Simulation summary

compound  space group  system  functional  remark  result  lab value
rhombohedral Na₃Sc₃RuO₈  R3̄m  -  r2SCAN meta-GGA  -  net moment 0.00 μB/atom  -
LiMnCrF6  P-31c  -  r2SCAN with spin–orbit coupling  -  spin magnetisation 0.90 T  LiMnCrF6 (phase not stated): saturation moment per atom = 0.456 μB (4.2 K)
WFe₂ Laves phase (101̄1)  -  terminated by 2 Fe, with Fe beneath  r2SCAN meta-GGA  -  work function 4.22 eV  -
cubic K₆BaCl₈  Fm3̄m  -  r2SCAN+rVV10  -  field gradient Vzz (K) 0.031 ×10²¹ V/m²; field gradient's asymmetry (K) 0.81; quadrupole coupling size (K) 0.045 MHz; highest NQR line (K) 0.025 MHz; field gradient Vzz (Ba) 0.00 ×10²¹ V/m²  -
monoclinic Ag₃RuF₆  P2₁/c  -  r2SCAN meta-GGA  -  mean Bader basin volume (Ag) 18.2 Å³; mean Bader basin volume (Ru) 12.0 Å³; mean Bader basin volume (F) 12.5 Å³  -
orthorhombic ZrNiRhPt  Pmmm  -  r2SCAN meta-GGA  -  quadrupole coupling size (Ni) 4.52 MHz; highest NQR line (Ni) 2.42 MHz; field gradient Vzz (Rh) -6.90 ×10²¹ V/m²; field gradient's asymmetry (Rh) 0.60  -
monoclinic Ca₃Mn₂Si₄O₁₄  C2/c  -  HSE06 hybrid DFT  -  electronic permittivity 3.15; refractive index 1.77; birefringence 0.085; reflectance below the gap 0.078; electronic polarisability 27.1 Å³ per formula unit  -
tetragonal Zr₂Ni₂Sn  P4/mbm  -  r2SCAN meta-GGA  -  interband ε2 (0.5 eV) 26; interband ε2 (0.75 eV) 38; interband ε2 (1 eV) 41; interband ε2 (1.25 eV) 33; interband ε2 (1.5 eV) 26; interband ε2 (2 eV) 25  -
triclinic PtRhF₆  P1̄  -  r2SCAN meta-GGA  -  elastic constant (C11) 92.7 GPa; elastic constant (C12) 27.8 GPa; elastic constant (C13) 52.0 GPa; elastic constant (C22) 78.4 GPa; elastic constant (C23) 49.5 GPa; elastic constant (C33) 99.6 GPa  -
triclinic BaSrSi₄O₄N₄  P1  -  r2SCAN meta-GGA  signs depend on the cell's orientation  Pockels coefficient (r32) 0.36 pm/V; Pockels coefficient (r12) -0.36 pm/V; Pockels coefficient (r61) -0.33 pm/V; Pockels coefficient (r23) -0.33 pm/V; Pockels coefficient (r33) -0.31 pm/V; Pockels coefficient (r43) 0.20 pm/V  -
tetragonal NbNiRuZn  I4̄m2  -  r2SCAN meta-GGA  -  plasma frequency 4.36 eV; rms Fermi velocity 5.27 ×10⁵ m/s; resistivity times mean free path 13.8 ×10⁻¹⁶ Ω m²; lowest plasma frequency 2.20 eV; highest plasma frequency 6.89 eV; resistivity times mean free path along best axis 5.61 ×10⁻¹⁶ Ω m²  -
H2Te  P21/m  -  r2SCAN+rVV10  -  mean Bader charge (H) -0.01 e; mean Bader charge (Te) 0.02 e  -
monoclinic Ca₂(BO₃)Cl  P2₁/c  temperature: 300 K  r2SCAN meta-GGA  -  cubic forces at classical thermal displacements percent of harmonic 14; four phonon percent of heat carrying phonons scattering 9; tunnelling percent of conductivity 10  -
monoclinic SrPbSiS₄  P2₁/m  -  r2SCAN+rVV10  -  energy above hull 14 meV/atom; cohesive energy 4.45 eV/atom; density 4.44 g/cm³; formation energy with spin-orbit coupling -1.242 eV/atom  -
rhombohedral Ra₂NiPoO₆  R3̄m  -  r2SCAN+U  -  mean electron mass 0.49 m_e  -
monoclinic CsRb₂CeI₈  P2/m  -  r2SCAN+rVV10  -  field gradient Vzz (Cs) -1.91 ×10²¹ V/m²; field gradient's asymmetry (Cs) 0.84; quadrupole coupling size (Cs) 0.159 MHz; highest NQR line (Cs) 0.031 MHz; field gradient Vzz (Rb) -1.92 ×10²¹ V/m²; field gradient's asymmetry (Rb) 0.56  -